DFT results

Q: What does r2SCAN meta-GGA give for barium metatantalate in P-31m, #162?
A: The phonon contribution to the Helmholtz free energy (T = 50 K) is 64 meV atom⁻¹, the phonon contribution to the Helmholtz free energy (T = 100 K) is 61 meV atom⁻¹, the phonon contribution to the Helmholtz free energy (T = 200 K) is 48 meV atom⁻¹, the phonon contribution to the Helmholtz free energy (T = 298 K) is 28 meV atom⁻¹, the phonon contribution to the Helmholtz free energy (T = 600 K) is -70 meV atom⁻¹ and the phonon contribution to the Helmholtz free energy (T = 1000 K) is -256 meV atom⁻¹.

Task: estimate the r2SCAN meta-GGA result for TiW in P2<sub>1</sub>/m, #11.
Answer: phonon contribution to the Helmholtz free energy (T = 50 K) 32 meV atom⁻¹, phonon contribution to the Helmholtz free energy (T = 100 K) 29 meV atom⁻¹, phonon contribution to the Helmholtz free energy (T = 200 K) 11 meV atom⁻¹, phonon contribution to the Helmholtz free energy (T = 298 K) -17 meV atom⁻¹, phonon contribution to the Helmholtz free energy (T = 600 K) -147 meV atom⁻¹ and phonon contribution to the Helmholtz free energy (T = 1000 K) -378 meV atom⁻¹

Q: What does r2SCAN+rVV10 give for Cs2Se3 in Cmc21?
A: The phonon contribution to the Helmholtz free energy (T = 50 K) is 15 meV atom⁻¹, the phonon contribution to the Helmholtz free energy (T = 100 K) is 5 meV atom⁻¹, the phonon contribution to the Helmholtz free energy (T = 200 K) is -30 meV atom⁻¹, the phonon contribution to the Helmholtz free energy (T = 298 K) is -77 meV atom⁻¹, the phonon contribution to the Helmholtz free energy (T = 600 K) is -266 meV atom⁻¹ and the phonon contribution to the Helmholtz free energy (T = 1000 K) is -575 meV atom⁻¹.

Task: estimate the r2SCAN meta-GGA result for sodium bichromate in P-1, #2.
Answer: phonon contribution to the Helmholtz free energy (T = 50 K) 71 meV atom⁻¹, phonon contribution to the Helmholtz free energy (T = 100 K) 68 meV atom⁻¹, phonon contribution to the Helmholtz free energy (T = 200 K) 54 meV atom⁻¹, phonon contribution to the Helmholtz free energy (T = 298 K) 33 meV atom⁻¹, phonon contribution to the Helmholtz free energy (T = 600 K) -66 meV atom⁻¹ and phonon contribution to the Helmholtz free energy (T = 1000 K) -252 meV atom⁻¹

Q: What does r2SCAN meta-GGA give for dolomite-type SrSn(BO<sub>3</sub>)<sub>2</sub>?
A: The phonon contribution to the Helmholtz free energy (T = 50 K) is 96 meV atom⁻¹, the phonon contribution to the Helmholtz free energy (T = 100 K) is 95 meV atom⁻¹, the phonon contribution to the Helmholtz free energy (T = 200 K) is 87 meV atom⁻¹, the phonon contribution to the Helmholtz free energy (T = 298 K) is 73 meV atom⁻¹, the phonon contribution to the Helmholtz free energy (T = 600 K) is -1 meV atom⁻¹ and the phonon contribution to the Helmholtz free energy (T = 1000 K) is -149 meV atom⁻¹.

Task: estimate the r2SCAN+rVV10 result for zinc tin arsenide in P-4m2, #115.
Answer: phonon contribution to the Helmholtz free energy (T = 50 K) 29 meV atom⁻¹, phonon contribution to the Helmholtz free energy (T = 100 K) 24 meV atom⁻¹, phonon contribution to the Helmholtz free energy (T = 298 K) -31 meV atom⁻¹, phonon contribution to the Helmholtz free energy (T = 600 K) -173 meV atom⁻¹ and phonon contribution to the Helmholtz free energy (T = 1000 K) -422 meV atom⁻¹

Q: What does r2SCAN+rVV10 give for HgCdTeSe in R3m, #160?
A: The phonon contribution to the Helmholtz free energy (T = 50 K) is 15 meV atom⁻¹, the phonon contribution to the Helmholtz free energy (T = 100 K) is 5 meV atom⁻¹, the phonon contribution to the Helmholtz free energy (T = 200 K) is -29 meV atom⁻¹, the phonon contribution to the Helmholtz free energy (T = 298 K) is -76 meV atom⁻¹, the phonon contribution to the Helmholtz free energy (T = 600 K) is -262 meV atom⁻¹ and the phonon contribution to the Helmholtz free energy (T = 1000 K) is -569 meV atom⁻¹.

Q: What does r2SCAN meta-GGA give for shortite Na<sub>2</sub>Ca<sub>2</sub>(CO<sub>3</sub>)<sub>3</sub>?
A: The phonon contribution to the Helmholtz free energy (T = 50 K) is 97 meV atom⁻¹, the phonon contribution to the Helmholtz free energy (T = 100 K) is 95 meV atom⁻¹, the phonon contribution to the Helmholtz free energy (T = 200 K) is 86 meV atom⁻¹, the phonon contribution to the Helmholtz free energy (T = 298 K) is 70 meV atom⁻¹, the phonon contribution to the Helmholtz free energy (T = 600 K) is -9 meV atom⁻¹ and the phonon contribution to the Helmholtz free energy (T = 1000 K) is -165 meV atom⁻¹.

Q: What does r2SCAN+U give for CoAuO<sub>2</sub> in P6<sub>3</sub>/mmc, #194?
A: The phonon contribution to the Helmholtz free energy (T = 50 K) is 71 meV atom⁻¹, the phonon contribution to the Helmholtz free energy (T = 100 K) is 70 meV atom⁻¹, the phonon contribution to the Helmholtz free energy (T = 200 K) is 61 meV atom⁻¹, the phonon contribution to the Helmholtz free energy (T = 298 K) is 45 meV atom⁻¹, the phonon contribution to the Helmholtz free energy (T = 600 K) is -38 meV atom⁻¹ and the phonon contribution to the Helmholtz free energy (T = 1000 K) is -204 meV atom⁻¹.

Q: What does r2SCAN meta-GGA give for KScO<sub>2</sub> in R-3m, #166?
A: The phonon contribution to the Helmholtz free energy (T = 50 K) is 57 meV atom⁻¹, the phonon contribution to the Helmholtz free energy (T = 100 K) is 55 meV atom⁻¹, the phonon contribution to the Helmholtz free energy (T = 200 K) is 46 meV atom⁻¹, the phonon contribution to the Helmholtz free energy (T = 298 K) is 29 meV atom⁻¹, the phonon contribution to the Helmholtz free energy (T = 600 K) is -62 meV atom⁻¹ and the phonon contribution to the Helmholtz free energy (T = 1000 K) is -239 meV atom⁻¹.

Q: What does r2SCAN+rVV10 give for CsCeS<sub>2</sub> in R-3m, #166?
A: The phonon contribution to the Helmholtz free energy (T = 50 K) is 25 meV atom⁻¹, the phonon contribution to the Helmholtz free energy (T = 100 K) is 20 meV atom⁻¹, the phonon contribution to the Helmholtz free energy (T = 200 K) is -4 meV atom⁻¹, the phonon contribution to the Helmholtz free energy (T = 298 K) is -40 meV atom⁻¹, the phonon contribution to the Helmholtz free energy (T = 600 K) is -191 meV atom⁻¹ and the phonon contribution to the Helmholtz free energy (T = 1000 K) is -452 meV atom⁻¹.

Q: What does r2SCAN meta-GGA give for ZnP<sub>2</sub>S<sub>6</sub> in C2/c, #15?
A: The phonon contribution to the Helmholtz free energy (T = 50 K) is 49 meV atom⁻¹, the phonon contribution to the Helmholtz free energy (T = 100 K) is 46 meV atom⁻¹, the phonon contribution to the Helmholtz free energy (T = 200 K) is 31 meV atom⁻¹, the phonon contribution to the Helmholtz free energy (T = 298 K) is 8 meV atom⁻¹, the phonon contribution to the Helmholtz free energy (T = 600 K) is -104 meV atom⁻¹ and the phonon contribution to the Helmholtz free energy (T = 1000 K) is -309 meV atom⁻¹.